Computed values

* SrLa3MgAlO8 (space group Amm2), holes: r2SCAN + SOC Seebeck coefficient at 300 K (doping 1e+18 per cm³) 701 μV/K, Seebeck coefficient at 300 K (doping 1e+19 per cm³) 502 μV/K, Seebeck coefficient at 300 K (doping 1e+20 per cm³) 305 μV/K, Seebeck coefficient at 300 K (doping 1e+21 per cm³) 118 μV/K
* Ba3Cu3Sc4O12 (space group I4/mcm): HSE06 electronic permittivity 4.22, refractive index 2.06, birefringence 0.020, reflectance below the gap 0.119, electronic polarisability 36.8 Å³ per formula unit